MN15-L predicts that Hf2Sn (No. 139) has a mean Fermi velocity of 3.476 10⁵ m/s. MS1 gives VFeCoGa (No. 216) (+1.6% [001] uniaxial strain, lateral dimensions fixed) a net magnetic moment of 0.25 μB per atom. DFT-PBEsol predicts that HfZrIr2Co2In2 (No. 115) has an elastic constant C44 of 99.15 GPa, a Poisson's ratio (Hill average) of 0.333, a longitudinal speed of sound in a polycrystal of 4.681 km/s, a transverse speed of sound in a polycrystal of 2.343 km/s and an elastic Debye temperature of 310.8 K. r²SCAN+rVV10 predicts that Ba8Bi4OF2 (No. 139) has a formation energy of -2.05 eV per atom. DFT-r2SCAN predicts that Y3TiN (No. 221) has a volume of 22.4 Å³ per atom. r²SCAN+U gives BaMn2Fe4O11 (No. 9) a mean Bader basin volume (Ba) of 21.0 Å³, a mean Bader basin volume (Mn) of 6.7 Å³, a mean Bader basin volume (Fe) of 8.0 Å³ and a mean Bader basin volume (O) of 11.8 Å³. r²SCAN with HSE06 band edges predicts that an O-site vacancy (v_O) in cubic hafnium pyrovanadate (No. 205) (24d (0.06, 0.7, 0.41), at the defect's most favourable chemical potentials) (remark: further charges may be stable) has a formation energy with Fermi level at valence band top (charge +2) of -3.96 eV and a formation energy with Fermi level at valence band top (charge +1) of -0.80 eV. DFT-r2SCAN gives ScHfNi2 (No. 38) a nearest neighbours (Ni–Ni) of 2.59 Å, a nearest neighbours (Sc–Ni) of 2.62 Å and a nearest neighbours (Hf–Ni) of 2.63 Å. DFT-r2SCAN predicts that Pb3In2O5Se (No. 123) has a mean electron effective mass of 0.20 electron masses. r²SCAN+rVV10 predicts that C16H28Co2N2O22P4 (No. 2) has a field gradient Vzz (N) of 2.00 ×10²¹ V/m², a field gradient's asymmetry (N) of 0.35, a quadrupole coupling size (N) of 0.990 MHz, a highest NQR line (N) of 0.830 MHz, a field gradient Vzz (Co) of 9.71 ×10²¹ V/m² and a field gradient's asymmetry (Co) of 0.72. r²SCAN+rVV10 gives C28H28Cl2Sn2 (No. 2) a mean electron effective mass of 1.80 electron masses. AM05 predicts that Ta2NiSi2 (No. 71) (remark: doubtful: it includes the strain energy of another functional's geometry) has a formation energy of -0.76 eV per atom. r²SCAN+rVV10 gives C8H9CuF8N4Sb (No. 129) an electrons per atom (filled shells, F 2p) of 5.6 and a band centre from the valence band top (filled shells, F 2p) of -4.47 eV. DFT-PBEsol gives TaPt2 (No. 63) (+1.5% [100] uniaxial strain, lateral dimensions fixed) a lowest optical phonon at the zone centre (negative if imaginary) of 57.94 cm⁻¹. DFT-r2SCAN predicts that YScAg (No. 107) has a reflectance (450 nm) of 54 %, a reflectance (550 nm) of 55 %, a reflectance (633 nm) of 50 % and a reflectance (650 nm) of 49 %. DFT-r2SCAN predicts that RbMgSn (No. 12) has a nearest neighbours (Mg–Sn) of 2.89 Å and a nearest neighbours (Rb–Sn) of 3.60 Å. DFT-r2SCAN predicts that HoPtSb (No. 216) has a vibrational free energy (50 K) of 21 meV/atom, a vibrational free energy (100 K) of 15 meV/atom, a vibrational free energy (200 K) of -10 meV/atom, a vibrational free energy (298 K) of -47 meV/atom, a vibrational free energy (600 K) of -206 meV/atom and a vibrational free energy (1000 K) of -475 meV/atom. r²SCAN+rVV10 gives SnHg4Se4Te (No. 160) a lowest optical phonon at the zone centre (negative if imaginary) of 16.55 cm⁻¹. r²SCAN with HSE06 band edges predicts that Mn replacing Ge (MnGe) in GeSiS4 (No. 82) has a zero phonon line (electron capture at charge 0) of 2.11 eV. DFT-r2SCAN predicts that HoCoSi2 (No. 63) has an interband ε2 (0.5 eV) of 43, an interband ε2 (0.75 eV) of 33, an interband ε2 (1 eV) of 21, an interband ε2 (1.25 eV) of 16, an interband ε2 (1.5 eV) of 15 and an interband ε2 (2 eV) of 10. DFT-r2SCAN predicts that Li2Cr2O7·2H2O (No. 15) has a mean Bader charge (Li) of 0.92 e, a mean Bader charge (Cr) of 2.19 e, a mean Bader charge (O) of -0.97 e and a mean Bader charge (H) of 0.62 e. r²SCAN+rVV10 gives HgTaSe2 (P-6m2) a calculated band gap of 0.00 eV. r²SCAN+rVV10 predicts that AlBS3 (No. 36) has a shear modulus of 33.5 GPa, a Young's modulus of 82.4 GPa, a Poisson ratio of 0.23, a density of 2.66 g/cm³, a hydrostatic bulk modulus of 37.4 GPa and a universal anisotropy index of 7.1. DFT-r2SCAN gives CaNiGe2Si (No. 107) an interband ε2 (3 eV) of 19 and an interband ε2 (5 eV) of 9.6.